DFT results

DFT-r2SCAN predicts that Y6Cu2In in Immm has a smallest copper–copper separation d_min of 2.43 Å, a closest Y–Cu contact distance of 2.78 Å and a closest Y–In contact distance of 3.11 Å.

DFT-r2SCAN gives CaAgScF6 in P4_2nm a closest Sc–F contact distance of 2.02 Å, a closest Ca–F contact distance of 2.24 Å and a closest Ag–F contact distance of 2.37 Å.

DFT-r2SCAN gives Ba8PtSi2O14 in C2/m a closest Si–O contact distance of 1.63 Å, a closest Pt–O contact distance of 2.05 Å and a closest Ba–O contact distance of 2.57 Å.

r2SCAN+U gives Mo13O33 in P1 a closest Mo–O contact distance of 1.71 Å.

r2SCAN+rVV10 predicts that PbIn2Br2Cl2 in C2/m has a closest Pb–Cl contact distance of 2.89 Å, a closest Pb–Br contact distance of 3.01 Å and a closest In–Br contact distance of 3.08 Å.

r2SCAN+rVV10 predicts that Ba6AsSe2Cl3 in C2/m has a closest Ba–As contact distance of 3.18 Å, a closest Ba–Se contact distance of 3.22 Å and a closest Ba–Cl contact distance of 3.26 Å.

DFT-r2SCAN gives NaF2 in Immm a smallest fluorine–fluorine separation d_min of 1.95 Å and a closest Na–F contact distance of 2.36 Å.

r2SCAN+rVV10 gives Tl3PS4 (thallium tetrathiophosphate) in Pnma a closest P–S contact distance of 2.04 Å and a closest Tl–S contact distance of 3.04 Å.

DFT-r2SCAN gives SrAcOsO6 in P-31c a closest Os–O contact distance of 1.89 Å, a closest Ac–O contact distance of 2.49 Å and a closest Sr–O contact distance of 2.52 Å.

DFT-r2SCAN predicts that LaPt4Bi in F-43m has a smallest platinum–platinum separation d_min of 2.74 Å, a closest La–Pt contact distance of 3.22 Å and a closest Pt–Bi contact distance of 3.22 Å.

DFT-r2SCAN predicts that LaAu2 in P6/mmm has a smallest gold–gold separation d_min of 2.75 Å and a closest La–Au contact distance of 3.32 Å.

DFT-r2SCAN predicts that Ra2YReO6 in Fm-3m has a closest Re–O contact distance of 1.98 Å, a closest Y–O contact distance of 2.26 Å and a closest Ra–O contact distance of 3.00 Å.

DFT-r2SCAN predicts that AgAu3Zn in P-1 has a closest Au–Zn contact distance of 2.68 Å and a smallest silver–silver separation d_min of 2.80 Å.

DFT-r2SCAN predicts that PuPt5 in F-43m has a smallest platinum–platinum separation d_min of 2.64 Å and a closest Pu–Pt contact distance of 3.11 Å.

r2SCAN+U gives CaFe3O5 in Cmcm a closest Fe–O contact distance of 1.91 Å and a closest Ca–O contact distance of 2.30 Å.

r2SCAN+rVV10 predicts that C16H10O10Zn2 in P-1 has a closest H–O contact distance of 0.98 Å, a closest H–C contact distance of 1.08 Å, a closest C–O contact distance of 1.26 Å, a smallest carbon–carbon separation d_min of 1.38 Å and a closest Zn–O contact distance of 1.94 Å.

DFT-r2SCAN predicts that Na2Al2SeS3 in C2 has a closest Al–S contact distance of 2.25 Å, a closest Al–Se contact distance of 2.39 Å and a closest Na–S contact distance of 2.77 Å.

DFT-r2SCAN gives Eu5Sn3S12 in Pmc21 a closest Sn–S contact distance of 2.44 Å and a closest Eu–S contact distance of 2.82 Å.

r2SCAN+rVV10 predicts that GdSiI in P-3m1 has a smallest silicon–silicon separation d_min of 2.38 Å, a closest Gd–Si contact distance of 2.99 Å and a closest Gd–I contact distance of 3.15 Å.

DFT-r2SCAN predicts that CaSnO3 (calcium metastannate) in R-3 has a closest Sn–O contact distance of 2.06 Å and a closest Ca–O contact distance of 2.29 Å.

DFT-r2SCAN predicts that VNi6Rh in Amm2 has a smallest nickel–nickel separation d_min of 2.47 Å, a closest V–Ni contact distance of 2.49 Å and a closest V–Rh contact distance of 2.49 Å.

DFT-r2SCAN predicts that Ta14WSn in Cmmm has a smallest tantalum–tantalum separation d_min of 2.80 Å, a closest Ta–W contact distance of 2.81 Å and a closest Ta–Sn contact distance of 2.87 Å.

DFT-r2SCAN predicts that Sc4AsS2 in Cmcm has a closest Sc–S contact distance of 2.48 Å and a closest Sc–As contact distance of 2.69 Å.

DFT-r2SCAN gives K2Cr2O7 (potassium dichromate(VI)) in C2/c a closest Cr–O contact distance of 1.60 Å and a closest K–O contact distance of 2.76 Å.

DFT-r2SCAN gives Hf3TiCu2 in P4mm a closest Ti–Cu contact distance of 2.66 Å and a closest Hf–Cu contact distance of 2.82 Å.

DFT-r2SCAN gives ScHfGa6 in P4/mmm a smallest gallium–gallium separation d_min of 2.87 Å, a closest Sc–Ga contact distance of 2.87 Å and a closest Hf–Ga contact distance of 2.88 Å.

r2SCAN+rVV10 gives Nb2PtSe2S4 in C2/m a closest Pt–S contact distance of 2.33 Å, a closest Nb–S contact distance of 2.48 Å and a closest Nb–Se contact distance of 2.63 Å.

DFT-r2SCAN predicts that LaMg6In6 in Immm has a smallest indium–indium separation d_min of 2.94 Å, a closest Mg–In contact distance of 2.96 Å and a closest La–In contact distance of 3.42 Å.

r2SCAN+rVV10 predicts that CsNpSeF2 in Cmcm has a closest Np–F contact distance of 2.22 Å, a closest Np–Se contact distance of 2.98 Å and a closest Cs–F contact distance of 2.99 Å.

DFT-r2SCAN predicts that LaSbO4 (lanthanum orthoantimonate) in P2_1/c has a closest Sb–O contact distance of 1.93 Å and a closest La–O contact distance of 2.39 Å.

r2SCAN+rVV10 gives FrCr5Te8 in C2/m a closest Cr–Te contact distance of 2.69 Å and a closest Fr–Te contact distance of 3.88 Å.

DFT-r2SCAN predicts that Mg4ZnO5 in C2/m has a closest Mg–O contact distance of 2.09 Å and a closest Zn–O contact distance of 2.13 Å.